Computed values

Formula	Space group	Functional	Result
Cs2RbYI6	#225	HSE06	theoretical minimum direct energy gap 4.39 eV
Cu3AlRh2O6	#12	LDA	mean atomic volume 10.7 Å3/atom
LiMg4Sn2B6	#164	linear response in r²SCAN	total EPC strength 0.68
RbIrGe3	#107	r2SCAN	D_calc 7.76 g/cm^3; cohesive energy 3.98 eV atom⁻¹; Fermi-level density of states 0.53 per eV per atom